First-principles data

Crystal; Symmetry; System; Functional; Remark; Result
CsPtTl; P21/m; no spin; r2SCAN meta-GGA; -; "calculated density 8.32 g/cm3; density of states at the Fermi level 0.197 per eV per atom"
half-Heusler HfNiSi; -; at 4 GPa; GGA-PBE; without LO-TO splitting; highest-frequency Γ mode without LO–TO splitting 307 cm^-1
GeH3Cl (chlorogermane); Cmc2_1, no. 36; -; r2SCAN+D4; -; magnetic moment per atom 0.00 μ_B/atom
O3SbTl; P-31m, no. 162; -; HSE06 hybrid DFT; -; calculated direct band gap 3.72 eV